Crystal; Space group; System; Functional; Remark; Result
triclinic sodium disulfide; #2; -; PBEsol; -; "minimum optical phonon frequency ω_min at the Γ point (imaginary modes negative) 108.5 1/cm; direction-averaged optical dielectric constant 3.985; long-wavelength index of refraction (isotropic average) 1.996"
tetragonal Mg2 Pd1 Pt9; #123; -; r2SCAN; -; "color coordinate L* 87; a* value -2; b* coordinate in CIELAB colour space 6; CIELAB chroma C* 6"
trigonal Ag2 Pt1; #164; -; r2SCAN; -; "rigidity modulus 49 GPa; Young's modulus E 134 GPa"
amorphous In-Ga-Sn-O (cation ratio In:Ga:Sn = 77:17:6); -; -; r2SCAN; a learned potential made the glass; static dielectric constant 15.903
Au (110) on top of LaOS (111), lattice match 2; -; -; r2SCAN+rVV10; -; "shortest film–substrate distance 2.49 angstrom; interface dipole Δ 2.32 eV"
monoclinic Au2 Co1 La8; #12; -; r2SCAN; -; ΔH_f -0.3 eV atom⁻¹
cubic Hf1 Re1; #221; -; PBEsol; -; "elastic tensor component C44 82.64 GPa; ħω_p (directional average) 7.771 eV; (ρλ)_avg over directions 6.898 10⁻¹⁶ Ω m²; polycrystalline Poisson's ratio ν (Hill average) 0.327; polycrystalline longitudinal sound velocity 4.361 km/s; shear sound speed (polycrystalline) 2.210 km/s"
orthorhombic In1 Sr2; #62; -; r2SCAN; -; "real part of the dielectric constant at a wavelength of 633 nm -3.1; imaginary dielectric function ε_2(633 nm) 16"
Hf4CN; Imma; -; r2SCAN; -; "rigidity modulus 48 GPa; Young's modulus E 131 GPa"
orthorhombic Al3 Mo2; #43; -; PET-OMAD-S (machine-learned potential); -; atomic volume 15 Å³ per atom
tetragonal Fe1 Mo1 O6 Sb1; #102; -; r2SCAN+U; -; energy separation to the next valence band of the same spin 0.00 eV
rhombohedral F12 La1 Mg3 Rb2; #166; -; r2SCAN; -; "μ_0M 0.044 T; spin polarisation at the Fermi level -100 %"
amorphous BaTeOx (Ba:Te = 10:90); -; -; r2SCAN+rVV10; a learned potential made the glass; "harmonic c_V at 100 K 0.186 J/g·K; harmonic c_V at 150 K 0.252 J/g·K; harmonic c_V at 200 K 0.300 J/g·K; harmonic c_V at 250 K 0.335 J/g·K; harmonic c_V at 300 K 0.361 J/g·K; harmonic c_V at 400 K 0.394 J/g·K"
monoclinic As1 Cu1 O4; #12; Cu self-interstitial (Cu_i); r2SCAN+rVV10 with HSE06 band edges; further charges may be stable; E_c − ε(3+/2+) 2.07 eV
Sr2Zn3Al5; P-4m2; -1.5% biaxial strain in the (110) plane; r2SCAN; doubtful; electronic DOS in a window of about ±0.2 eV centered on the Fermi energy 0.320 states/eV per atom
TbAs (100)/Al5C3N (0001) contact; -; -; r2SCAN+rVV10 with HSE06 band edges; "this method failed a lab check: a barrier's change between two metals on one substrate; 4f levels left out"; "Schottky barrier height for electrons 1.27 eV; Schottky barrier height for holes 1.04 eV"